First-principles data

r²SCAN run on tetragonal U2PtC2 (I4/mmm) finished: magnetization M = 0.65 Bohr magnetons per atom
r²SCAN run on tetragonal V2Ni9Pd (P4/mmm) finished: magnetization M = 0.00 Bohr magnetons per atom
r²SCAN+U run on Gd3MoO7 (P212121) finished: magnetization M = 0.00 Bohr magnetons per atom
r²SCAN+rVV10 run on monoclinic CoPdNi(001) (C2/m), 10.1 Å thick layer finished: magnetization M = 1.03 Bohr magnetons per atom
GGA-PBEsol run on tetragonal NiBeZn2S4 (I-42m) finished: magnetization M = 0.24 Bohr magnetons per atom
r²SCAN+rVV10 run on tetragonal Ag4MnTe4 (I-42m) finished: magnetization M = 0.00 Bohr magnetons per atom
r²SCAN+U run on trigonal RbFeTc2O8 (P-3m1) finished: magnetization M = 0.25 Bohr magnetons per atom
r²SCAN+rVV10 run on triclinic C9H20ClO3PV (P-1) finished: magnetization M = 0.03 Bohr magnetons per atom
MS-PBEl run on Ba2NbMoO6 (Fm-3m), at 20 GPa (remark: not the ground state) finished: magnetization M = 0.04 Bohr magnetons per atom
PBEsol+SOC run on orthorhombic TbNiC2 (Amm2) finished: magnetization M = 1.46 Bohr magnetons per atom
r²SCAN run on triclinic MnPd4Au7 (P-1) finished: magnetization M = 0.00 Bohr magnetons per atom
r²SCAN+D3(BJ) run on trigonal HfVSe3Te (P3m1) finished: magnetization M = 0.20 Bohr magnetons per atom
OFR2 run on cubic MnNi7 (Fm-3m), 8 GPa finished: magnetization M = 0.98 Bohr magnetons per atom
PBEsol+SOC run on hexagonal Fe3PbGe2 (P-6m2) finished: magnetization M = 1.01 Bohr magnetons per atom
r²SCAN run on Eu2Pb (Pnma) finished: magnetization M = 0.00 Bohr magnetons per atom
HSE run on tetragonal Rh2CoPb (I4/mmm) finished: magnetization M = 0.61 Bohr magnetons per atom
r²SCAN run on tetragonal Co4AgGa5 (P4/mmm) finished: magnetization M = 0.00 Bohr magnetons per atom
r²SCAN+rVV10 run on monoclinic Cs3Pu2ZrSe6 (C2/m) finished: magnetization M = 0.92 Bohr magnetons per atom
r²SCAN+rVV10 run on monoclinic Rb2PaPo3 (C2/m) finished: magnetization M = 0.00 Bohr magnetons per atom
r²SCAN run on VFeSi2 (P21) finished: magnetization M = 0.53 Bohr magnetons per atom
r²SCAN+rVV10 run on monoclinic TlNbO2F2 (Cm) finished: magnetization M = 0.00 Bohr magnetons per atom
r²SCAN run on monoclinic Zn15NbO16 (Cm) finished: magnetization M = 0.00 Bohr magnetons per atom
r²SCAN run on orthorhombic Ba4Ga3Si (Pmm2) finished: magnetization M = 0.00 Bohr magnetons per atom
r²SCAN run on orthorhombic Fe5RhPt4 (Pmmm) finished: magnetization M = 0.00 Bohr magnetons per atom
HSE03 run on MnTe (P42/mnm) (remark: not the ground state) finished: magnetization M = 2.50 Bohr magnetons per atom
r²SCAN run on rhombohedral TaMo2C2 (R-3m) finished: magnetization M = 0.00 Bohr magnetons per atom
LAK run on L10 MnPd, +1% biaxial strain parallel to (001) finished: magnetization M = 0.00 Bohr magnetons per atom
r²SCAN run on hexagonal CrFe3 (P6_3/mmc) (remark: doubtful: it relaxed to a cell whose proportions differ from the given one's by over 8%) finished: magnetization M = 1.10 Bohr magnetons per atom
r²SCAN run on VNi7As2 (I4/mmm) finished: magnetization M = 0.00 Bohr magnetons per atom
r²SCAN+rVV10 run on tetragonal Ni5GeS2 (I4/mmm) finished: magnetization M = 0.00 Bohr magnetons per atom
rev-vdW-DF2 run on Sr2O(CN2) (Ibam) finished: magnetization M = 0.00 Bohr magnetons per atom
r²SCAN+U run on orthorhombic CaCuF4 (Cmc2_1) finished: magnetization M = 0.00 Bohr magnetons per atom